First-principles data

compound; space group; theory; remark; result
RhNiAs; P4/nmm, no. 129; HSE06 with spin–orbit coupling; -; "undoped Seebeck coefficient (a, 300 K) -6 μV/K; undoped Seebeck coefficient (a, 600 K) -12 μV/K; undoped Seebeck coefficient (a, 900 K) -17 μV/K; undoped Seebeck coefficient (c, 300 K) -4 μV/K; undoped Seebeck coefficient (c, 600 K) -7 μV/K; undoped Seebeck coefficient (c, 900 K) -11 μV/K"
NiTaP2; Pnma, no. 62; r²SCAN with spin–orbit coupling; The undoped crystal's own electrons and holes change the coefficient by 10 μV/K or more up to 10²¹ per cm³ at 300 K, up to 10²¹ at 600 K and up to 10²¹ at 900 K, and the second set's often at heavier doping and lower temperature too. Those values hang on the overlap, and on giving electrons and holes the same relaxation time. r2SCAN can close a real gap; "undoped Seebeck coefficient (a, 900 K) -17 μV/K; undoped Seebeck coefficient (b, 300 K) 19 μV/K; undoped Seebeck coefficient (b, 600 K) 26 μV/K; undoped Seebeck coefficient (b, 900 K) 26 μV/K"
Tl2Se3 (thallium(III) selenide); C2/c, no. 15; r²SCAN with spin–orbit coupling; The undoped crystal's own electrons and holes change the coefficient by 10 μV/K or more up to 10¹⁸ per cm³ at 600 K and up to 10¹⁹ at 900 K, and the second set's often at heavier doping and lower temperature too. Those values, of which some even have their sign reversed, hang on the gap, and on giving electrons and holes the same relaxation time. r2SCAN usually makes a gap too narrow. HSE06 gives these bands a gap of 0.97 eV; "undoped Seebeck coefficient (best conducting, 600 K) -560 μV/K; undoped Seebeck coefficient (best conducting, 900 K) -420 μV/K; undoped Seebeck coefficient (second, 600 K) -468 μV/K; undoped Seebeck coefficient (second, 900 K) -332 μV/K; undoped Seebeck coefficient (third, 600 K) -177 μV/K; undoped Seebeck coefficient (third, 900 K) -198 μV/K"
BaLaCuS3; Pnma; r²SCAN with spin–orbit coupling; The undoped crystal's own electrons and holes change the coefficient by 10 μV/K or more up to 10¹⁸ per cm³ at 900 K, and the second set's often at heavier doping and lower temperature too. Those values hang on the gap, and on giving electrons and holes the same relaxation time. r2SCAN usually makes a gap too narrow; undoped Seebeck coefficient (900 K) -536 μV/K
Hg5Se4S; R3m; r²SCAN with spin–orbit coupling; The undoped crystal's own electrons and holes change the coefficient by 10 μV/K or more up to 10¹⁹ per cm³ at 300 K, up to 10²⁰ at 600 K and up to 10²⁰ at 900 K, and the second set's often at heavier doping and lower temperature too. Those values, of which some even have their sign reversed, hang on the overlap, and on giving electrons and holes the same relaxation time. r2SCAN can close a real gap; "undoped Seebeck coefficient (a, 300 K) -50 μV/K; undoped Seebeck coefficient (a, 600 K) -52 μV/K; undoped Seebeck coefficient (a, 900 K) -47 μV/K; undoped Seebeck coefficient (c, 300 K) -124 μV/K; undoped Seebeck coefficient (c, 600 K) -110 μV/K; undoped Seebeck coefficient (c, 900 K) -93 μV/K"
InSnTe; R-3m; r²SCAN with spin–orbit coupling; The undoped crystal's own electrons and holes change the coefficient by 10 μV/K or more up to 10¹⁸ per cm³ at 300 K, up to 10¹⁹ at 600 K and up to 10¹⁹ at 900 K, and the second set's often at heavier doping and lower temperature too. Those values, of which some even have their sign reversed, hang on the gap, and on giving electrons and holes the same relaxation time. r2SCAN usually makes a gap too narrow. HSE06 gives these bands a gap of 0.20 eV; "undoped Seebeck coefficient (a, 300 K) -62 μV/K; undoped Seebeck coefficient (a, 600 K) -39 μV/K; undoped Seebeck coefficient (a, 900 K) -68 μV/K; undoped Seebeck coefficient (c, 300 K) -36 μV/K; undoped Seebeck coefficient (c, 600 K) -55 μV/K; undoped Seebeck coefficient (c, 900 K) -76 μV/K"
YMgCuP2; P3m1; HSE06 with spin–orbit coupling; -; "undoped Seebeck coefficient (a, 600 K) 177 μV/K; undoped Seebeck coefficient (a, 900 K) 95 μV/K; undoped Seebeck coefficient (c, 600 K) -129 μV/K; undoped Seebeck coefficient (c, 900 K) -43 μV/K"
HgAg2GeSeS3; Cm, no. 8; r²SCAN with spin–orbit coupling; The undoped crystal's own electrons and holes change the coefficient by 10 μV/K or more up to 10¹⁹ per cm³ at 600 K and up to 10²⁰ at 900 K, and the second set's often at heavier doping and lower temperature too. Those values, of which some even have their sign reversed, hang on the gap, and on giving electrons and holes the same relaxation time. r2SCAN usually makes a gap too narrow. HSE06 gives these bands a gap of 1.04 eV; "undoped Seebeck coefficient (best conducting, 300 K) -371 μV/K; undoped Seebeck coefficient (best conducting, 600 K) -158 μV/K; undoped Seebeck coefficient (best conducting, 900 K) -102 μV/K; undoped Seebeck coefficient (second, 300 K) -649 μV/K; undoped Seebeck coefficient (second, 600 K) -310 μV/K; undoped Seebeck coefficient (second, 900 K) -210 μV/K"
tetragonal ZrOS; P4/nmm; r²SCAN with spin–orbit coupling; -; "undoped Seebeck coefficient (a, 600 K) -226 μV/K; undoped Seebeck coefficient (a, 900 K) -162 μV/K; undoped Seebeck coefficient (c, 600 K) -161 μV/K; undoped Seebeck coefficient (c, 900 K) -130 μV/K"
In3AsSe3; Cm, no. 8; HSE06 with spin–orbit coupling; -; "undoped Seebeck coefficient (600 K) -531 μV/K; undoped Seebeck coefficient (900 K) -363 μV/K"
ordered BeSiAs0.5P1.5; C2, no. 5; r²SCAN with spin–orbit coupling; -; "undoped Seebeck coefficient (best conducting, 900 K) -44 μV/K; undoped Seebeck coefficient (second, 900 K) 57 μV/K; undoped Seebeck coefficient (third, 900 K) 40 μV/K"